First-principles data

| compound | space group | system | functional | result |
|---|---|---|---|---|
| Ga2AlPSb2 | I-4m2 | - | r2SCAN | electronic density of states near the Fermi level (within about 0.2 eV) 0.358 states/eV per atom |
| AgGaTe2 | R3m | on the lattice of AgInTe2 | WC | electronic density of states near the Fermi level (within about 0.2 eV) 0.287 states/eV per atom; mean carrier speed at the Fermi energy 3.151 10⁵ m/s |
| Zn3In | R-3m | - | r2SCAN | electronic density of states near the Fermi level (within about 0.2 eV) 0.290 states/eV per atom; mean carrier speed at the Fermi energy 12.81 10⁵ m/s; polarization-averaged intraband plasma energy 10.10 eV; ωp (basal plane) 10.78 eV; unscreened plasma frequency along c 8.577 eV; mean ρ0 × λ over crystal directions 7.699 10⁻¹⁶ Ω m² |
| LuAuPd4 | F-43m | - | HISS | electronic density of states near the Fermi level (within about 0.2 eV) 0.433 states/eV per atom |